At the DFT (r2SCAN) level, the Mössbauer signal from 151Eu nuclei in intermetallic Eu<sub>2</sub>NiPdGa<sub>4</sub> in Amm2 shows a mean isomer shift δ with respect to EuF<sub>3</sub> of -7.9 mm/s.